r2SCAN+U shifted to the HSE06 gap run on CsFeBP2O8(OH) [P21/c] finished: refractive index along the b axis at 589 nm = 1.66, refractive index at 589 nm for light polarized along a = 1.67, index of refraction at 589 nm for light polarized perpendicular to the ab-plane = 1.69